Computed values

Crystal  Space group  Case  Theory  Change in total supercell magnetisation on introducing a vacancy [μB]
rhombohedral GaInO2  #166  neutral oxygen-site vacancy  r²SCAN  0.00
monoclinic As2O9Zr2  #12  neutral oxygen-site vacancy  r²SCAN  0.00
orthorhombic Ag2Se3Si  #36  neutral silver-site vacancy  r²SCAN  0.00
monoclinic Bi4Pb7Se13  #12  neutral selenium-site vacancy  r²SCAN+rVV10  0.00
rhombohedral CrMgN2  #166  neutral nitrogen-site vacancy  r²SCAN  3
orthorhombic BeHfMnO4  #62  neutral oxygen-site vacancy  r²SCAN+U  0.00
monoclinic GaO9V3  #15  neutral vanadium-site vacancy  r²SCAN+U  1
CsNaCdS2  I-4m2  neutral S vacancy  HSE  0.00
orthorhombic CdO3Zn2  #36  neutral zinc-site vacancy  r²SCAN+rVV10  1.75
orthorhombic CaNiSi2  #63  neutral nickel-site vacancy  r²SCAN  0.00
hexagonal KPZn  #194  neutral zinc-site vacancy  r²SCAN  0.76
tetragonal Fe3Mn  #123  neutral iron-site vacancy  r²SCAN  3.03
monoclinic Ba6CsO21Zr7  #10  neutral oxygen-site vacancy  r²SCAN  0.00
monoclinic Ca2O6RhSc  #14  neutral oxygen-site vacancy  r²SCAN  -2
double perovskite strontium iron tungstate  -  neutral iron-site vacancy  r²SCAN+U  4
Cs12Ag5CuGeTa5Te5S19  P1  neutral Ag vacancy  r²SCAN+rVV10  1
tetragonal CuLa2Ni3Sb4  #115  neutral nickel-site vacancy  r²SCAN  0.00